{"compound": "In2UCl6", "space_group": "P21/c", "method": "r2SCAN+U", "hull distance [meV/atom]": 51, "density [g/cc]": 3.72}